{"formula": "TiCo2Ge", "sg": "P42/mmc", "xc": "PBEsol", "unit-cell volume [Å³]": 194.4, "number of formula units Z": 4, "volume per atom [Å³]": 12.15}